Calculated properties

DFT-r2SCAN run on Ba2Ni3As4 (space group No. 69) finished: modulus of rigidity = 17.0 GPa, modulus of elasticity = 45.0 GPa, negative ratio of transverse to axial strain = 0.33, ρ = 6.07 g/cm³, bulk modulus B = 40.0 GPa, universal anisotropic index = 3.3